Simulation summary

- MnIrSn in F-43m: r²SCAN local spin moment on Mn 3.91 Bohr magnetons